DFT results

r²SCAN predicts that cubic SnNiTh (F$\bar{4}$3m, no. 216) has a bulk modulus B$_0$ of 105 GPa. r²SCAN predicts that rhombohedral Hg$_7$S$_2$Te$_5$ (R3m, no. 160) (at 1 GPa) has a lattice parameter a of 4.494 Å, a cell parameter along the c axis of 77.05 Å, a mass per unit volume of 7.786 g/cm³, a mean distance to the closest neighbouring atom of 2.708 Å, a shortest S nearest-neighbour distance of 2.546 Å and a longest S bond length in the first coordination shell of 2.676 Å. r²SCAN predicts that hexagonal AlAuNiZr (P6$_3$mc, no. 186) has a bulk modulus B$_0$ of 157 GPa. r²SCAN+rVV10 gives orthorhombic InCaSb (Cmcm, no. 63) an avg. Bader charge (Ca) of 1.42 e, an avg. Bader charge (In) of 0.02 e and an avg. Bader charge (Sb) of -1.44 e.